{"formula": "Be3GdAs3", "sg": "R-3", "xc": "r2SCAN", "nearest-neighbour Be–As distance [Å]": 2.29, "nearest-neighbour Gd–As distance [Å]": 2.88}
{"formula": "HoTbPm2N4", "sg": "P2/m", "xc": "r2SCAN", "nearest-neighbour Ho–N distance [Å]": 2.46, "nearest-neighbour Tb–N distance [Å]": 2.47, "nearest-neighbour Pm–N distance [Å]": 2.52}
{"formula": "Ni3Y2Si5", "sg": "Ibam", "xc": "r2SCAN", "nearest-neighbour Ni–Si distance [Å]": 2.27, "nearest-neighbour Y–Si distance [Å]": 2.85}
{"formula": "Sr3SiCl2", "sg": "Immm", "xc": "r2SCAN+rVV10", "nearest-neighbour Sr–Si distance [Å]": 3.04, "nearest-neighbour Sr–Cl distance [Å]": 3.08}
{"formula": "IrCdCa2O6", "sg": "R-3", "xc": "r2SCAN", "nearest-neighbour Ir–O distance [Å]": 1.93, "nearest-neighbour Cd–O distance [Å]": 2.27, "nearest-neighbour Ca–O distance [Å]": 2.30}
{"formula": "PbNa2O2", "sg": "Pbcn", "xc": "r2SCAN", "nearest-neighbour Pb–O distance [Å]": 2.13, "nearest-neighbour Na–O distance [Å]": 2.24}
{"formula": "NiMgP2O7", "sg": "C2", "xc": "r2SCAN+U", "nearest-neighbour P–O distance [Å]": 1.52, "nearest-neighbour Mg–O distance [Å]": 2.04, "nearest-neighbour Ni–O distance [Å]": 2.04}
{"formula": "Al2Cu2Pd2ZrMg", "sg": "P-4m2", "xc": "r2SCAN", "nearest-neighbour Cu–Al distance [Å]": 2.67, "nearest-neighbour Mg–Cu distance [Å]": 2.67, "nearest-neighbour Pd–Al distance [Å]": 2.70, "nearest-neighbour Zr–Pd distance [Å]": 2.70}
{"formula": "AlIn2Sc5", "sg": "I4/mmm", "xc": "r2SCAN", "nearest-neighbour Sc–In distance [Å]": 3.08, "nearest-neighbour Sc–Al distance [Å]": 3.13, "nearest-neighbour Sc–Sc distance [Å]": 3.13}
{"formula": "Pd6Ca2P", "sg": "C2/m", "xc": "r2SCAN", "nearest-neighbour Pd–P distance [Å]": 2.31, "nearest-neighbour Ca–Pd distance [Å]": 2.91}
{"formula": "Ti4Zr3As4", "sg": "Immm", "xc": "r2SCAN", "nearest-neighbour Ti–As distance [Å]": 2.53, "nearest-neighbour Zr–As distance [Å]": 2.76}
{"formula": "Ni2BiSe2", "sg": "P63/mmc", "xc": "r2SCAN+rVV10", "nearest-neighbour Ni–Se distance [Å]": 2.39, "nearest-neighbour Bi–Ni distance [Å]": 2.66}
{"formula": "ZnGa3Al3", "sg": "P63/m", "xc": "r2SCAN", "nearest-neighbour Ga–Al distance [Å]": 2.76, "nearest-neighbour Zn–Ga distance [Å]": 2.78}
{"formula": "Rh6BaGe4", "sg": "P-6m2", "xc": "r2SCAN", "nearest-neighbour Rh–Ge distance [Å]": 2.51, "nearest-neighbour Ba–Ge distance [Å]": 3.21}
{"formula": "Rh9NiFe2", "sg": "P4/mmm", "xc": "r2SCAN", "nearest-neighbour Ni–Rh distance [Å]": 2.65, "nearest-neighbour Rh–Rh distance [Å]": 2.65, "nearest-neighbour Fe–Rh distance [Å]": 2.66}
{"formula": "InCoMg4", "sg": "Immm", "xc": "r2SCAN", "nearest-neighbour Co–Co distance [Å]": 2.37, "nearest-neighbour Mg–Co distance [Å]": 2.53, "nearest-neighbour Mg–In distance [Å]": 2.94}
{"formula": "ZnNa2GeSe4", "sg": "I-4", "xc": "r2SCAN+rVV10", "nearest-neighbour Ge–Se distance [Å]": 2.36, "nearest-neighbour Zn–Se distance [Å]": 2.43, "nearest-neighbour Na–Se distance [Å]": 2.83}
{"formula": "LiMn2P3O12", "sg": "P-1", "xc": "r2SCAN+U", "nearest-neighbour P–O distance [Å]": 1.52, "nearest-neighbour Mn–O distance [Å]": 1.84, "nearest-neighbour Li–O distance [Å]": 1.90}
{"formula": "Ti4BaO6", "sg": "Pmm2", "xc": "r2SCAN+U", "nearest-neighbour Ti–O distance [Å]": 1.96, "nearest-neighbour Ba–O distance [Å]": 2.84}
{"formula": "PuFr3F7", "sg": "Cm", "xc": "r2SCAN+U", "nearest-neighbour Pu–F distance [Å]": 2.20, "nearest-neighbour Fr–F distance [Å]": 2.90}
{"formula": "Mn3CoMgO8", "sg": "C2/m", "xc": "r2SCAN+U", "nearest-neighbour Co–O distance [Å]": 1.89, "nearest-neighbour Mn–O distance [Å]": 1.90, "nearest-neighbour Mg–O distance [Å]": 2.02}
{"formula": "GaHfAu2", "sg": "I4/mmm", "xc": "r2SCAN", "nearest-neighbour Au–Ga distance [Å]": 2.89, "nearest-neighbour Au–Hf distance [Å]": 2.89}
{"formula": "CsHf2As3O12", "sg": "R-3c", "xc": "r2SCAN", "nearest-neighbour As–O distance [Å]": 1.68, "nearest-neighbour Hf–O distance [Å]": 2.06, "nearest-neighbour Cs–O distance [Å]": 3.13}
{"formula": "ScAgLi2F6", "sg": "R3", "xc": "r2SCAN", "nearest-neighbour Li–F distance [Å]": 1.90, "nearest-neighbour Sc–F distance [Å]": 2.01, "nearest-neighbour Ag–F distance [Å]": 2.34}
{"formula": "C5H5NCl2", "sg": "P21/m", "xc": "r2SCAN+rVV10", "nearest-neighbour H–N distance [Å]": 1.06, "nearest-neighbour C–H distance [Å]": 1.08, "nearest-neighbour C–C distance [Å]": 1.38, "nearest-neighbour C–Cl distance [Å]": 1.72, "nearest-neighbour H–Cl distance [Å]": 1.93}
{"formula": "NiTi3C", "sg": "Cmcm", "xc": "r2SCAN", "nearest-neighbour Ti–C distance [Å]": 2.11, "nearest-neighbour Ti–Ni distance [Å]": 2.49}
{"formula": "Sn2PdSrGe", "sg": "I4mm", "xc": "r2SCAN", "nearest-neighbour Pd–Ge distance [Å]": 2.45, "nearest-neighbour Pd–Sn distance [Å]": 2.69, "nearest-neighbour Sr–Ge distance [Å]": 3.45}
{"formula": "Cu2AsPO7", "sg": "Cm", "xc": "r2SCAN", "nearest-neighbour P–O distance [Å]": 1.51, "nearest-neighbour As–O distance [Å]": 1.67, "nearest-neighbour Cu–O distance [Å]": 1.92}
{"formula": "Ag3MgSc", "sg": "Cmcm", "xc": "r2SCAN", "nearest-neighbour Mg–Ag distance [Å]": 2.85, "nearest-neighbour Sc–Ag distance [Å]": 2.87}
{"formula": "Al2FeNb6", "sg": "P-62m", "xc": "r2SCAN", "nearest-neighbour Nb–Fe distance [Å]": 2.48, "nearest-neighbour Nb–Al distance [Å]": 2.75}
{"formula": "La2Au3ZnSn4", "sg": "P-4m2", "xc": "r2SCAN", "nearest-neighbour Au–Sn distance [Å]": 2.64, "nearest-neighbour Zn–Sn distance [Å]": 2.73, "nearest-neighbour La–Sn distance [Å]": 3.47}
{"formula": "CuLiP2O6", "sg": "C2/c", "xc": "r2SCAN", "nearest-neighbour P–O distance [Å]": 1.47, "nearest-neighbour Li–O distance [Å]": 1.86, "nearest-neighbour Cu–O distance [Å]": 1.88}